Compound  Space group  Functional  Remark  Electrons' part of the Pockels coefficient (r51) [pm/V]  Electrons' part of the Pockels coefficient (r23) [pm/V]  Electrons' part of the Pockels coefficient (r13) [pm/V]  Electrons' part of the Pockels coefficient (r42) [pm/V]  Electrons' part of the Pockels coefficient (r33) [pm/V]
BaCaCdSb$_{2}$  Cmc2$_{1}$  r2SCAN and r2SCAN+rVV10  signs depend on the cell's orientation  0.88  0.20  0.83  0.21  -0.21